First-principles data

Q: What does HSE06 give for LaIrGa3 (space group Fmm2)?
A: The calculated band gap is 0.00 eV.

Q: What does r2SCAN+rVV10 give for rhombohedral Pu3NpNa3S8 (space group R-3m, No. 166)?
A: The electron mass (in the ab plane) is 2.7 m_e.

Task: estimate the r2SCAN+rVV10 result for cubic BaS(100) grown on P-AuBr(001).
Answer: work of separation 0.262 J/m², shortest distance across 3.24 Å and interface dipole -0.381 eV

Q: What does r2SCAN+U give for AgCu(SeO4)2 (space group P-1)?
A: The energy above hull is 2 meV/atom and the density is 4.74 g/cm³.

Task: estimate the r2SCAN result for orthorhombic Co5V3 (space group Cmmm, No. 65).
Answer: elastic constant (C44) 75.8 GPa, elastic constant (C55) 116 GPa and elastic constant (C66) 137 GPa

Task: estimate the r2SCAN result for trigonal Al2Os3Ti (space group P-3m1, No. 164).
Answer: volume 13.8 Å³ per atom

Q: What does r2SCAN+rVV10 give for PmLuSe3 (space group Cmcm)?
A: The hole mass (along c) is 0.29 m_e, the hole mass (along b) is 1.1 m_e and the hole mass (along a) is 1.4 m_e.

Task: estimate the r2SCAN result for tetragonal GaFe6Si (space group P4/mmm, No. 123).
Answer: plasma frequency 5.71 eV, rms Fermi velocity 4.98 ×10⁵ m/s, resistivity times mean free path 9.40 ×10⁻¹⁶ Ω m², lowest plasma frequency 5.40 eV, highest plasma frequency 5.86 eV and resistivity times mean free path along best axis 9.15 ×10⁻¹⁶ Ω m²

Q: What does TASK give for tetragonal AuCuRbCsCl6 (space group I-4m2, No. 119)?
A: The calculated band gap is 0.66 eV.

Q: What does PBEsol give for tetragonal Fe2B (space group I4/mcm, No. 140)?
A: The current weighted mean free path at 300 K is 6.5 nm and the currents spin polarisation towards the majority is 48 %.

Task: estimate the r2SCAN+rVV10 result for C6H18FeHgN4S5Sb2 (space group P-1).
Answer: shear modulus 8.3 GPa, Young's modulus 21.6 GPa, Poisson ratio 0.30, density 3.12 g/cm³, hydrostatic bulk modulus 18.3 GPa and universal anisotropy index 1.1

Task: estimate the G0W0 from HSE06 with spin-orbit coupling result for tetragonal AlMg2AgSe4 (space group I-42m, No. 121).
Answer: inversion energy by G0W0 (negative if inverted) 3.65 eV and margin of the class by G0W0 3.65 eV